Computed values

crystal; symmetry; functional; non-SOC r2SCAN band gap [eV]
tetragonal Ac2MgGeO6; P4/mmm; DFT (r2SCAN); 4.29
BaAu2SnSe4; I222; DFT (r2SCAN); 0.83
tetragonal SrMg3GeN4; I41/a; DFT (r2SCAN); 2.79
monoclinic PaS4I; P21/m; DFT (r2SCAN); 1.10
BaAu2P4; Fddd; DFT (r2SCAN); 0.46
triclinic C15H13BrN2; P-1; DFT (r2SCAN); 3.28
rhombohedral Rb3K5Cl8; R-3m; DFT (r2SCAN); 5.78
C12H17N3O7; P-1; DFT (r2SCAN); 2.50